Calculated properties

r2SCAN+rVV10 predicts that BiBa₄Se₃ (space group Pm3̄m) has a crystallographic density Dx of 5.38 g/cm3, an energy relative to competing phases of 143 meV/atom, a cohesive energy of 4.37 eV per atom and a Fermi-level density of states of 0.36 per eV per atom. r2SCAN+U predicts that VRhO₄ (space group I4₁md) has a crystallographic density Dx of 5.95 g/cm3 and an energy relative to competing phases of 20 meV/atom. r²SCAN predicts that PdMnGe₂ (space group P2₁/m) has a crystallographic density Dx of 7.94 g/cm3, an energy relative to competing phases of 34 meV/atom, a cohesive energy of 4.04 eV per atom and a Fermi-level density of states of 0.29 per eV per atom. rev-vdW-DF2 gives BiAuNa₂ (space group Cmcm) a crystallographic density Dx of 7.07 g/cm3 and an energy relative to competing phases of -19 meV/atom. r²SCAN predicts that VMg₆O₈ (space group Fm3̄m) has a crystallographic density Dx of 3.64 g/cm3, an energy relative to competing phases of 27 meV/atom and a cohesive energy of 5.40 eV per atom. r²SCAN predicts that Zn₃RhPt₂Zr₃ (space group P6̄2m) has a crystallographic density Dx of 10.38 g/cm3, an average nearest-neighbor distance of 2.683 angstrom, an a of 7.242 angstrom, a c-axis lattice parameter of 3.391 angstrom and an average Rh-site bond length (9 nearest neighbors) of 2.669 angstrom. r²SCAN gives Zr₈CN₂ (space group C2/m) a crystallographic density Dx of 6.45 g/cm3. r2SCAN+rVV10 predicts that GeSbTeSe glass (atomic ratio Ge:Sb:Te:Se = 44:5:28:23) (remark: a learned potential made the glass) has a dens. of 5.273 g/cm3, a Young's modulus (Y) of 27.622 GPa, a mean coordination number (MCN) of 2.947, an average bond length d_avg of 2.636 angstrom and a ΔE_form of -0.019 eV per atom. r²SCAN predicts that Pd3Au7 (space group C2/m) has a crystallographic density Dx of 16.86 g/cm3, an energy relative to competing phases of 18 meV/atom and a cohesive energy of 3.71 eV per atom. PBEsol gives Ti₂AlO₄ (space group Fd3̄m) a crystallographic density Dx of 4.40 g/cm3, an energy relative to competing phases of 96 meV/atom and a Fermi-level density of states of 0.47 per eV per atom. r²SCAN predicts that Rh2CoGa (space group Fm-3m) has a crystallographic density Dx of 10.60 g/cm3, an energy relative to competing phases of 24 meV/atom and a cohesive energy of 4.98 eV per atom. r²SCAN predicts that CrMg₃N₃ (space group Cmcm) has a crystallographic density Dx of 3.41 g/cm3. r²SCAN predicts that ZnCaSi₂O₆ clinopyroxene has a crystallographic density Dx of 3.85 g/cm3, an energy relative to competing phases of 9 meV/atom and a cohesive energy of 5.85 eV per atom. r²SCAN gives Al₄NbTaHf₆ (space group C2/m) a crystallographic density Dx of 10.58 g/cm3, an average nearest-neighbor distance of 2.807 angstrom, an a of 14.16 angstrom, a unit cell dimension b of 4.790 angstrom, a c-axis lattice parameter of 8.298 angstrom and an angle β between the conventional lattice vectors a and c of 125.9 °. r²SCAN gives TiNb6Rh (space group Cmmm) a crystallographic density Dx of 8.55 g/cm3. r2SCAN+rVV10 gives CuPCl (space group C2/m) a crystallographic density Dx of 3.34 g/cm3, a cohesive energy of 3.42 eV per atom and a Fermi-level density of states of 0.288 per eV per atom.